## CdGa2Se2 (#166)
PBEsol0 results
conventional cell volume (hexagonal axes): 397.4 Å³
number of formula units Z: 3

## Ti2AlC MAX phase (#194)
r2SCAN results
conventional cell volume: 110.9 Å³
number of atoms in the cell: 8
volume per atom: 13.86 Å³

## ScIrNiGa (P63mc)
PBEsol results
conventional cell volume: 121.8 Å³
number of formula units Z: 2

## Mg2HgSe2Te (#8)
LDA+U results
conventional cell volume: 340.1 Å³
number of atoms in the cell: 12

## NbP2 (#12)
optB88-vdW results
conventional cell volume: 196.9 Å³
number of atoms in the cell: 12

## Sr2Zn2ZrN4 (#166)
r2SCAN results
conventional cell volume (hexagonal axes): 372.9 Å³
number of atoms in the cell: 27

## TiPtSn (P63/mmc)
LDA results
conventional cell volume: 101.3 Å³
number of atoms in the cell: 6

## Cs5GdS4 (#36)
PBE results
conventional cell volume (Z = 4): 1828 Å³

## Y3Ag4Sn4 (#71)
r2SCAN results
conventional cell volume (Z = 2): 510.6 Å³

## MgHgS2 (#31)
PBEsol results
conventional cell volume (8 atoms): 191.3 Å³
volume per atom: 23.91 Å³

## HfWN2 (#187)
PBE results
conventional cell volume (4 atoms): 44.21 Å³
volume per atom: 11.05 Å³

## Mo2CrNbN4 (#164)
HSE06 results
conventional cell volume: 76.84 Å³
number of atoms in the cell: 8

## Ta5Mo3 (#65)
HSE06 results
conventional cell volume: 271.4 Å³
number of atoms in the cell: 16

## Mg2Al2O5 (R-3m)
r2SCAN results
conventional cell volume (hexagonal axes, Z = 3): 286.7 Å³

## NaLaO2 (#166)
PET-OMat-S (machine-learned potential) results
conventional cell volume (hexagonal axes): 197.9 Å³
number of formula units Z: 3
volume per atom: 16.49 Å³

## L12 YPd3
AM05 results
conventional cell volume: 66.71 Å³
number of atoms in the cell: 4